We ran PET-OMAD-S (machine-learned potential) on B12 Be1 C2 [No. 166] and found that its unit cell volume (hexagonal axes) is 333.2 Å³ and its number of formula units Z is 3.

When C3H5Br5NNb [Pna21] is calculated with PET-MAD-S 1.6+D3(BJ) (machine-learned potential), the unit-cell volume is 1184 Å³ and the number of atoms in the cell is 60.